DFT results

1. hexagonal close-packed tin: r²SCAN (remark: doubtful) unit cell volume 54.05 Å³, number of atoms in the cell 2
2. cubic zinc telluride: RPBE volume of the conventional unit cell 244.5 Å³, number of formula units Z 4, volume per atom 30.56 Å³
3. LaHBr2 [P6_3/mmc]: r2SCAN+rVV10 unit cell volume 202.8 Å³, number of formula units Z 2
4. Y9Ru2Cu4 [P-1]: r²SCAN unit cell volume (15 atoms) 355.9 Å³